| crystal | symmetry | method | remark | result |
|---|---|---|---|---|
| Fe₃Ni | No. 71 | revTPSS | - | total magnetic moment per formula unit 8.59 μB |
| T-phase BiFeO₃ | - | AM05 | - | magnetic moment per formula unit 0.00 μB |
| MgS | No. 160 | HSE06+D3 | - | total spin moment 0.00 μB per formula unit |
| Pr₂Pt₆Ga | No. 194 | r2SCAN | 4f moments left out | total spin moment 0.00 μB/formula unit |
| Co₂HfGa | No. 123 | r2SCAN | - | magnetic moment 1.0 μB/formula unit |
| Mn₂Pb₃O₈ | No. 5 | PBE+U | another spin order may be lower | total spin moment per formula unit 4.00 μB |
| BiSbO₂S | No. 14 | r2SCAN+D4 | - | total magnetic moment per formula unit 0.00 μB |
| Lu₂Bi₂O₅Br₂ | No. 115 | r2SCANh | - | total spin moment per formula unit 0.00 μB |
| Ba₆Sr₄Ac₂Cu₃O₆N₆ | No. 71 | PBEsol | - | net moment per formula unit 0.00 μB |
| powellite (CaMoO₄) | - | r2SCAN+rVV10 | - | net magnetisation 0.00 μB per formula unit |
| PbRuO3 | Imma | HSEsol | - | total magnetic moment 2.0 μB per formula unit |
| SrCaLa₂CoTe₂O₁₂ | No. 146 | PBEsol | another spin order may be lower | total magnetic moment per formula unit 3.00 μB |